First-principles data

Mg2AgAu5 (space group Pbam) by r2SCAN => average interband ε₂ between 800 and 2500 nm 21
Ta3NbIn2C2 (space group P3m1) by r2SCAN => average interband ε₂ between 800 and 2500 nm 26
ZrCuAl2 (space group R-3m) by r2SCAN => average interband ε₂ between 800 and 2500 nm 34
ScHf2Zn3 (space group P4/mmm) by r2SCAN => average interband ε₂ between 800 and 2500 nm 22
La4Te3S (space group R-3m) by r2SCAN+rVV10 => average interband ε₂ between 800 and 2500 nm 20
Ce2AmBi3 (space group P-3m1) by r2SCAN+rVV10 => average interband ε₂ between 800 and 2500 nm 13
Hf2Al3Ge3 (space group P-4m2) by r2SCAN => average interband ε₂ between 800 and 2500 nm 48
Hf2TaInC2 (space group P63/mmc) by r2SCAN => average interband ε₂ between 800 and 2500 nm 27
Ti2MoC3 (space group Pnma) by r2SCAN => average interband ε₂ between 800 and 2500 nm 36
HfIrPd2 (space group P4/mmm) by r2SCAN => average interband ε₂ between 800 and 2500 nm 21
Sr3Ni2Cu2P4 (space group P-3m1) by r2SCAN => average interband ε₂ between 800 and 2500 nm 11
LaGaSb2 (space group C2221) by r2SCAN+rVV10 => average interband ε₂ between 800 and 2500 nm 22
Ho7Co6Sn23 (space group P-3m1) by r2SCAN => average interband ε₂ between 800 and 2500 nm 43
Nd3Cu4Ge4 (space group Immm) by r2SCAN => average interband ε₂ between 800 and 2500 nm 19
SrAu10Ga2 (space group Fmmm) by r2SCAN => average interband ε₂ between 800 and 2500 nm 58
Mg8In3Sn2 (space group Cmmm) by r2SCAN => average interband ε₂ between 800 and 2500 nm 30
CrZnAl2 (space group P4/mmm) by r2SCAN => average interband ε₂ between 800 and 2500 nm 21